DFT results

We ran GGA-PBEsol on the point defect Mg_In (site 5 of 5) in In5Al2N3As4 [R3m] (1 in 15) and found that its substitutional energy is -0.9 eV. When In substituting for Ge (site 2 of 2) in SnGe2SiSe8 [P2] (1 in 8) is calculated with MACE-MPA-0 (machine-learned potential), the substitutional energy is -0.1 eV. When the point defect Cu_Au in Mg3Au [P63cm] (1 in 6) is calculated with PET-OMat-S (machine-learned potential), the substitutional energy is 1.4 eV. When the point defect Br_Se (site 5 of 5) in Sn4Ge4SSe7 [Pm] (1 in 14) is calculated with HSE (remark: doubtful: it includes the strain energy of another functional's geometry), the substitutional energy is 0.9 eV. When the point defect Re_Si in fluorite-type nickel disilicide (1 in 32) is calculated with r²SCAN (remark: doubtful), the substitutional energy is 1.0 eV. When the point defect Fe_Ni in CoNiAl6 [P-6m2] (1 in 4) is calculated with r²SCAN, the substitutional energy is -0.2 eV. We ran HSE on Bi substituting for Sn (next to 4 S and 2 Te) in a sheet of Sn2S3Te (1 in 12) (remark: doubtful: it includes the strain energy of another functional's geometry) and found that its substitutional energy is 1.3 eV. When the point defect Sn_As in caesium arsenide [P63cm] (1 in 6) is calculated with r²SCAN+rVV10, the substitutional energy is 1.7 eV. When the point defect Sn_Bi in Sr4PBiO [I4mm] (1 in 5) is calculated with PET-OMat-S (machine-learned potential), the substitutional energy is 1.0 eV. We ran r²SCAN-L on the point defect Pb_Ag in elemental silver (1 in 27) (remark: doubtful: it includes the strain energy of another functional's geometry) and found that its substitutional energy is 0.3 eV. We ran GGA-PBEsol on the point defect Ag_Mg in Ca4MgAu [F-43m] (1 in 4) and found that its substitutional energy is -0.2 eV. We ran HSE on the point defect Zn_Al in L21 VNi2Al (1 in 8) (remark: doubtful: it includes the strain energy of another functional's geometry) and found that its substitutional energy is 1.1 eV. We ran PBEsol+D3 on Cl substituting for O (site 1 of 6) in CdHg2SeO6 [P-1] (1 in 24) (remark: doubtful: it includes the strain energy of another functional's geometry) and found that its substitutional energy is 1.0 eV. We ran PET-OMat-S (machine-learned potential) on the point defect In_Cd (site 2 of 2) in MgCd2Hg4Te7 [P1] (1 in 4) and found that its substitutional energy is 0.2 eV. When the point defect Si_As (site 1 of 4) in Hf3Ni4As4 [P1] (1 in 12) is calculated with r²SCAN, the substitutional energy is 0.4 eV. When the point defect O_N (next to 6 Zr) in HfZr3N4 [P4/mmm] (1 in 16) is calculated with HSE, the substitutional energy is -1.2 eV. We ran GGA-PBEsol on the point defect Ge_Ga (site 3 of 4) in Ga4AlN2P3 [R3m] (1 in 12) (remark: doubtful: it relaxed to a cell whose proportions differ from the given one's by over 8%) and found that its substitutional energy is 1.3 eV. When the point defect I_Te (site 1 of 2) in Cu2CdGeSTe3 [Cm] (1 in 12) is calculated with SevenNet-0 (machine-learned potential), the substitutional energy is -0.2 eV. When the point defect Te_Bi in In3Bi3Se8 [R-3m] (1 in 6) is calculated with MACE-MPA-0 (machine-learned potential), the substitutional energy is 1.5 eV. We ran r²SCAN+D3(BJ) on P substituting for Se (site 1 of 3) in Nb2W2S5Se3 [Pm] (1 in 6) and found that its substitutional energy is 1.7 eV.